Calculated properties

DFT-r2SCAN run on Tb2Ni2Sn in P4/mbm finished: free-carrier plasma energy without interband screening = 4.02 eV, minimum principal-axis bare plasma energy ħω_p,min = 3.32 eV, lowest plasmon frequency = 14.84 eV, quasi-static Q_LSPR (−ε1/ε2) at 633 nm = 0.16, solar-weighted absorptance of an optically thick sample = 41 %, daylight transmittance of a 10 nm film = 25 %
optB86b-vdW run on TiPt3S3Se5 in P3m1 (remark: doubtful: it includes the strain energy of another functional's geometry) finished: heat of formation = -0.6 eV per atom